DFT results

DFT-PBEsol predicts that CuAgIn2S4 (I-4) (remark: doubtful: the result may have an error that comes from the set-up or the analysis) has an average linear thermal expansion coefficient at 300 K of 5.050 ppm/°C.